Simulation summary

According to r2SCAN, Bi<sub>2</sub>O<sub>3</sub> (#14) (at 300 K) has a cubic forces at classical thermal displacements percent of harmonic of 15, a four phonon percent of heat carrying phonons scattering of 13 and a tunnelling percent of conductivity of 48.

At the r2SCAN level, Y<sub>2</sub>Li<sub>2</sub>In (#127) (on the lattice of Y2Cu2In) shows a density of states within about 0.2 eV of the Fermi level of 1.146 states/eV per atom.

According to r²SCAN + SOC, Cu<sub>2</sub>O (#63) (remark: The undoped crystal's own electrons and holes change the coefficient by 10 μV/K or more up to 10¹⁸ per cm³ at 600 K and up to 10¹⁹ at 900 K, and the second set's often at heavier doping and lower temperature too. Those values, of which some even have their sign reversed, hang on the gap, and on giving electrons and holes the same relaxation time. r2SCAN usually makes a gap too narrow. HSE06 gives these bands a gap of 1.89 eV) has a undoped Seebeck coefficient (a, 600 K) of -186 μV/K, a undoped Seebeck coefficient (a, 900 K) of -135 μV/K, a undoped Seebeck coefficient (b, 600 K) of 386 μV/K, a undoped Seebeck coefficient (b, 900 K) of 199 μV/K, a undoped Seebeck coefficient (c, 600 K) of -270 μV/K and a undoped Seebeck coefficient (c, 900 K) of -200 μV/K.

At the r²SCAN shifted to the HSE06 gap level, Li<sub>2</sub>Ti<sub>3</sub>O<sub>7</sub> (#11) shows a refractive index at long wavelengths of 2.08, an electronic permittivity of 4.33, a refractive index at 589 nm of 2.14, a birefringence at long wavelengths of 0.078, a birefringence at 589 nm of 0.088 and a Abbe number of 26.

According to r2SCAN, BaLaReN<sub>4</sub> (#11) has a volume of 18.9 Å³/atom.

At the HSE06 level, CdIrF6 (R-3) shows a theoretical least direct gap of 2.08 eV.

According to r2SCAN, Cs3Hg2F9 (P-3m1) has a bulk over shear modulus of 2.28, a longitudinal sound speed of 2.55 km/s, a transverse sound speed of 1.34 km/s, a mean sound speed of 1.50 km/s, a Debye temperature of 164 K and a minimum lattice thermal conductivity of 0.39 W/(m K).

At the r²SCAN+rVV10 level, CaSnS<sub>2</sub> (#11) (at 300 K) shows a cubic forces at classical thermal displacements percent of harmonic of 22, a four phonon percent of heat carrying phonons scattering of 17 and a tunnelling percent of conductivity of 11.